DFT results

Q: What does r²SCAN give for the 237Np Mössbauer parameters of K4TlNp3O12 in Im-3m?
A: The isomer shift against NpAl2 (Np) is -58 mm/s.

Q: What does r²SCAN give for the 237Np Mössbauer parameters of CdIn2NpCl8 in P2/m?
A: The isomer shift against NpAl2 (Np) is -3 mm/s.